DFT results

* Ca3Si9B36C in R3m: r²SCAN Ca-site V_zz 2.04 ×10²¹ V/m², asymmetry parameter of the electric field gradient at Ca 0.56, size of the Ca NMR quadrupolar coupling C_Q 2.01 MHz, highest Ca NQR frequency 0.417 MHz, C-site V_zz -0.88 ×10²¹ V/m², asymmetry parameter of the electric field gradient at C 0.00